Computed values

Within r²SCAN, Cu2Ga2SSeTe2 in C2, No. 5 is found to have a unit cell volume of 377.8 Å³, a number of atoms in the cell of 16 and a volume per atom of 23.61 Å³. BiCuMg in P4/nmm, No. 129 was studied in PET-OMat-S (machine-learned potential), where its unit cell volume equals 130.0 Å³ and its number of formula units Z equals 2. hcp elemental sodium was studied in PBEsol, where its cell volume (2 atoms) equals 72.71 Å³. face-centered cubic strontium was studied in LDA, where its unit cell volume equals 195.0 Å³ and its number of atoms in the cell equals 4. BiCu6Sn in P-6m2, No. 187 was studied in r²SCAN, where its cell volume (8 atoms) equals 119.8 Å³. Within PBEsol, NaSr2Zn8Zr2 in R3m, No. 160 is found to have a cell volume (hexagonal axes) of 868.5 Å³ and a number of formula units Z of 3. Fe8Co7Ni in P4/mmm was studied in PBE, where its conventional cell volume (16 atoms) equals 183.5 Å³ and its volume per atom equals 11.47 Å³. GeIn2Se4 in C2/m, No. 12 was studied in r²SCAN, where its unit cell volume equals 355.2 Å³ and its number of atoms in the cell equals 14. Within vdW-DF2, Heusler GaHfNi2 is found to have a unit cell volume of 241.4 Å³, a number of atoms in the cell of 16 and a volume per atom of 15.09 Å³. Mo2W5 in Fmmm, No. 69 was studied in PBE, where its unit-cell volume equals 449.2 Å³, its number of formula units Z equals 4 and its volume per atom equals 16.04 Å³. Within r²SCAN+rVV10, AgCl6Ta in R-3, No. 148 is found to have a unit cell volume (hexagonal axes, 24 atoms) of 576.5 Å³. GaAsSe in Pbam was studied in r²SCAN+rVV10, where its volume of the unit cell equals 583.9 Å³, its number of formula units Z equals 8 and its volume per atom equals 24.33 Å³. Within SCAN, CdPbSn2Te4 in P2/m, No. 10 is found to have a unit-cell volume (8 atoms) of 250.1 Å³. Within rev-vdW-DF2, Bi4GeSnTe8 in C2/m, No. 12 is found to have a unit cell volume of 931.6 Å³ and a number of formula units Z of 2. Within r²SCAN, RuTa4W3 in Pmmm, No. 47 is found to have a unit-cell volume (8 atoms) of 132.1 Å³. Within PBEsol, Cd2HgIn3S3Sb3 in Cm, No. 8 is found to have a unit cell volume of 718.1 Å³, a number of formula units Z of 2 and a volume per atom of 29.92 Å³. Ru3Ta in P63/mmc, No. 194 was studied in r²SCAN+rVV10, where its volume of the unit cell (Z = 2) equals 115.3 Å³. AlGa2N3 in P63mc, No. 186 was studied in PBE, where its unit cell volume (12 atoms) equals 136.6 Å³. Within LDA, O5PSb in C2/c, No. 15 is found to have a unit cell volume of 340.8 Å³ and a number of atoms in the cell of 28. Within r²SCAN, Ga2Na2S3 in C2/m, No. 12 is found to have a volume of the unit cell (Z = 4) of 595.8 Å³ and a volume per atom of 21.28 Å³. PPb2S6Sc in Fm-3m, No. 225 was studied in vdW-DF2, where its volume of the unit cell (Z = 4) equals 972.9 Å³. Within PBE, As4Ga3In in R3m, No. 160 is found to have a cell volume V (hexagonal axes) of 604.3 Å³ and a number of formula units Z of 3. Within r²SCAN, AsBaFMn in P4/nmm, No. 129 is found to have a volume of the unit cell of 174.9 Å³ and a number of formula units Z of 2. Within PET-OMat-S (machine-learned potential), Ag2AlLi in Fm-3m, No. 225 is found to have a cell volume V (Z = 4) of 254.5 Å³.